Computed values

Crystal; Space group; Functional; Remark; Result
Mg3HgZn4Se8; P3m1; PET-MAD-S 1.6 (machine-learned potential); -; cell volume V (16 atoms) 399.0 Å³
CFeNa3O7Si; P21/m; r2SCAN meta-GGA; not the ground state; volume of the unit cell (Z = 2) 299.0 Å³
Mg5Si2Sr; Immm; r²SCAN+rVV10; -; "volume of the unit cell 365.6 Å³; number of atoms in the cell 16"
As3Cl3S2Se; R3; r²SCAN+D3(BJ); -; cell volume V (hexagonal axes, 27 atoms) 619.8 Å³
FHLa2Te2; P-6m2; r2SCAN meta-GGA; -; "unit cell volume (6 atoms) 142.4 Å³; volume per atom 23.73 Å³"
C2SiSn3; P3m1; DFT-LDA; -; "volume of the unit cell 107.3 Å³; number of formula units Z 1; volume per atom 17.89 Å³"
Cu4Ti; I4/m; DFT (PBEsol); -; unit cell volume (10 atoms) 121.4 Å³
LaNaS2; C2/m; r2SCAN meta-GGA; -; conventional cell volume (40 atoms) 1015 Å³
AlGa2In3N6; P3m1; PET-MAD-S 1.6 (machine-learned potential); -; conventional cell volume (24 atoms) 318.5 Å³
C3Cr4Zn3Zr2; C2/c; r2SCAN meta-GGA; -; unit cell volume (48 atoms) 605.8 Å³
EuPO4; P21/c; HSE06+D3; -; "unit cell volume 277.0 Å³; number of atoms in the cell 24"
Cd5TeSe4; I-4; r²SCAN+rVV10; -; "volume of the conventional unit cell (20 atoms) 590.8 Å³; volume per atom 29.54 Å³"
HfSi2; I4/mmm; r2SCAN meta-GGA; -; volume of the unit cell (6 atoms) 95.47 Å³
K2SiO3; Cmcm; SevenNet-0+D3(BJ) (machine-learned potential); -; volume of the conventional unit cell (24 atoms) 336.8 Å³
Cd6S7Zn; R3m; PET-OMat-S (machine-learned potential); -; "unit cell volume (hexagonal axes) 1062 Å³; number of formula units Z 3"
CsKScInCl6; R3; r2SCAN meta-GGA; -; cell volume V (hexagonal axes, Z = 3) 960.2 Å³